Computed values

- CuAgBr2 (R3m): GGA-PBEsol cell volume (hexagonal axes) 298.8 Å³, number of atoms in the cell 12
- HgPbSTe (R3m, no. 160): WC cell volume (hexagonal axes, Z = 3) 403.1 Å³, volume per atom 33.60 Å³
- Ti5Fe (P4/mmm): GGA-PBEsol cell volume (6 atoms) 91.22 Å³
- Sr2Pd6SiP (R-3m, no. 166): r²SCAN cell volume (hexagonal axes) 592.2 Å³, number of atoms in the cell 30
- Mg5InZn (P4/mmm, no. 123): r²SCAN cell volume (Z = 1) 154.8 Å³
- TiAgAl3 (P3m1, no. 156): optB86b-vdW cell volume (5 atoms) 90.42 Å³
- scheelite-type lutetium orthovanadate (I4_1/a, no. 88): optB86b-vdW cell volume (Z = 4) 273.6 Å³
- Sr12Co4MnGa6IrAs6O18 (C222, no. 21): r²SCAN cell volume (Z = 2) 1451 Å³